Formula & Space group & System & Method & Remark & Result \\
\hline
trigonal CaZrIrO6 & P-31c & - & r2SCAN shifted to the HSE06 gap & - & refractive index in the long-wavelength limit 2.38; ε∞ 5.68; refractive index at 589 nm 2.95; birefringence Δn at long wavelengths 0.257; 589 nm birefringence 0.522; direct-transition absorption onset at α = 1 × 10⁴ cm⁻¹ 2.11 eV \\
monoclinic Mn3CoP4 & Pm & - & DFT (r2SCAN) & - & formation energy per atom -0.5 eV per atom \\
Y2Ni3PtIn2 & P3m1 & - & DFT (r2SCAN) & - & ρλ along the worst axis 17.9 ×10⁻¹⁶ Ω m² \\
rhombohedral Ba2NiIr & R3m & - & r2SCAN+rVV10 & - & minimum nickel–iridium bond distance d_min 2.45 Å; minimum barium–nickel bond distance d_min 3.19 Å; minimum barium–iridium bond distance d_min 3.20 Å \\
orthorhombic La2AuGaSe5 & Cmc2_1 & - & hybrid DFT (HSE06) & - & calculated VBM–CBM gap 1.1 eV \\
hexagonal Co6TiSi4 & P-6m2 & - & PET-OMat-S (machine-learned potential) & - & Hill-averaged shear modulus GH 103.3 GPa; polycrystalline Young's modulus (Hill) 265.4 GPa; elastic stiffness c11 326.3 GPa; elastic stiffness c12 140.1 GPa; elastic stiffness c13 146.8 GPa; elastic stiffness c33 325.3 GPa \\
Ca2PtAu3Ga4 & P-4m2 & - & DFT (r2SCAN) & - & mean atomic volume 20 Å³/atom \\
LaRu2(100) grown on MnGa(001) & - & - & r2SCAN+rVV10 & - & work of separation 3.87 J/m2; shortest interfacial contact distance 2.53 Å; contact potential difference Φ(LaRu2) − Φ(MnGa) -0.993 eV \\
tetragonal Cs2BiOF5 & I4mm & on the lattice of Cs2SbOF5 & HSEsol & - & calculated smallest direct gap 3.573 eV \\
tetragonal ordered Sr0.8Ba0.2O & I4/m & - & DFT (r2SCAN) & - & elastic stiffness c33 168.7 GPa; elastic stiffness c44 49.41 GPa; Hill-averaged Poisson ratio 0.249; vL (polycrystal) 5.540 km s⁻¹; polycrystalline shear wave velocity 3.203 km s⁻¹; θD from elastic constants 403.4 K \\
monoclinic Sn2P2Se6 (tin selenohypodiphosphate) & P2_1/c & Cl-on-Se substitution (Cl_Se), site 4e at 0.1 0.19 0.94, in the growth that favours it most & r2SCAN+rVV10 with HSE06 band edges & further charges may be stable & energy of defect formation with the Fermi level at the gap centre 0.71 eV \\
monoclinic Ba2LaInSe4 & P2/m & - & r2SCAN+rVV10 & - & ratio of bulk to shear moduli (K/G) 1.93; P-wave velocity VP 3.65 km s⁻¹; transverse sound velocity 2.02 km s⁻¹; mean sound speed 2.25 km s⁻¹; TD 209 K; κL,min 0.42 W/(m K) \\
a-Si0.54B0.36Zn0.1O1.72 & - & - & r2SCAN+rVV10 & a learned potential made the glass; the cells have voids & high-frequency relative permittivity (ε∞) 2.27; static relative permittivity 4.52 \\
monoclinic InCrCl6 & C2 & at 600 K & r2SCAN+U+rVV10 & - & a-axis lattice thermal conductivity 2.1 W/(m K); LTC along the b-axis 2.0 W/(m K); phonon thermal conductivity parallel to c 0.67 W/(m K) \\
trigonal K3AgAu2Cl9 & P-3m1 & - & r2SCAN+rVV10 & - & Vzz(Ag) -0.38 ×10²¹ V/m²; η of the EFG at Ag 0.00 \\
tetragonal TiNi5Al2 & I4/mmm & - & DFT (r2SCAN) & - & L* 83; CIE a* 4; CIE b* 2; chroma (C*ab) 5 \\